{"formula": "BaSn2O2(OH)2", "sg": "P21/m", "xc": "r2SCAN+rVV10", "phonon entropy at 50 K [J/(mol K)]": 33.3, "phonon entropy at 100 K [J/(mol K)]": 81.9, "phonon entropy at 200 K [J/(mol K)]": 160.2, "phonon entropy at 298 K [J/(mol K)]": 219.6, "phonon entropy at 600 K [J/(mol K)]": 344.7, "phonon entropy at 1000 K [J/(mol K)]": 446.4}